Calculated properties

Fe1 Ir1 Si2 Y1 [No. 119] was studied in r2SCAN, where its DOS near E_F (about ±0.2 eV) equals 0.408 states/eV per atom. Within HSE06, kieserite (MgSO4·H2O) is found to have a computed bandgap of 7.67 eV. Within r2SCAN+U, TiP3O9 [Cc] is found to have a valence-band effective DOS at room temperature of 1e+21 per cm³, a valence-band separation E_v1 − E_v2 within the VBM spin channel of 0.00 eV and a splitting between the highest spin-up and highest spin-down valence states of 2.88 eV. RaTe2 [I4/mcm] was studied in r2SCAN+rVV10, where its ΔE_f equals -1.35 eV per atom. Within HSE06, Ga2 Ge1 Zr1 [No. 123] is found to have a wavenumber of the lowest-lying optical phonon at the Brillouin zone centre (negative if imaginary) of -55.14 cm⁻¹. melt-quenched amorphous AsSbPSe (atomic ratio As:Sb:P:Se = 17:23:9:51) was studied in r2SCAN+rVV10 (remark: a learned potential made the glass), where its material density equals 4.83 g cm⁻³. Within r2SCAN, BaMoO3(SeO3) [P21/c] is found to have a largest phonon frequency in the Brillouin zone of 921 cm⁻¹, a highest zone-centre LO frequency of 919 cm⁻¹, a DOS-weighted average phonon frequency ω_av of 357 cm⁻¹, a Debye temperature from the first moment of the phonon density of states of 685 K, a maximum phonon gap of 91 cm⁻¹ and a ZPVE of 66.4 meV per atom. Within r2SCAN, Ag5 Au4 In1 [No. 12] is found to have an interband imaginary permittivity ε″ at 0.5 eV of 98, an interband imaginary permittivity ε″ at 0.75 eV of 42, an interband imaginary permittivity ε″ at 1 eV of 18, an interband imaginary permittivity ε″ at 1.25 eV of 9.7, an interband imaginary permittivity ε″ at 1.5 eV of 5.9 and an interband imaginary permittivity ε″ at 2 eV of 4.9. Within r2SCAN, N2 S3 Y4 [No. 12] is found to have an RMS atomic displacement (S, a axis, 298 K) of 0.081 Å, an rms displacement of S along the b axis at 298 K of 0.075 Å and an rms vibrational amplitude of sulfur in the c direction at 298 K of 0.084 Å. Within r2SCAN, Ag3 Cu1 S2 [No. 88] is found to have a S quadrupolar coupling magnitude of 5.72 MHz and a highest NQR transition frequency for S of 3.25 MHz. Within r2SCAN, Ag5 Pt6 [No. 12] is found to have an atomic volume of 16.0 Å³ per atom. Conduction electrons in Al1 O6 Y3 [No. 148] was studied in HSE06 + spin-orbit coupling, where its thermoelectric power at 900 K and a carrier density of 1e+18 cm⁻³ equals -794 μV K⁻¹, its thermoelectric power at 900 K and a carrier density of 1e+19 cm⁻³ equals -596 μV K⁻¹, its thermoelectric power at 900 K and a carrier density of 1e+20 cm⁻³ equals -398 μV K⁻¹ and its thermoelectric power at 900 K and a carrier density of 1e+21 cm⁻³ equals -200 μV K⁻¹. Pnma BiF3(010) on Fm-3m NaF(100) was studied in r2SCAN+rVV10 with HSE06 band edges, where its valence band lineup (BiF3 measured from NaF) equals 0.235 eV and its conduction band lineup (BiF3 measured from NaF) equals -2.84 eV. Within r2SCAN, Ba2Pd6SnSi [C2/m] is found to have a Ba 5d contribution to N(E_F) in states per eV per Ba atom of 0.25, a Pd 4d contribution to N(E_F) in states per eV per Pd atom of 0.22, a Sn 5s contribution to N(E_F) in states per eV per Sn atom of 0.042, a Sn 5p contribution to N(E_F) in states per eV per Sn atom of 0.81 and a Si 3p contribution to N(E_F) in states per eV per Si atom of 0.63. Within r2SCAN+rVV10, NaCl-type SiTe is found to have a ΔE_f of 0.25 eV per atom. matlockite-type BaClF was studied in r2SCANh, where its ΔE_f equals -3.67 eV per atom.